compound; symmetry; method; cell volume (Z = 4) [Å³]; volume per atom [Å³]
CdSiN2; #122; r2SCAN+D3(BJ)-ATM; 186.9; 11.68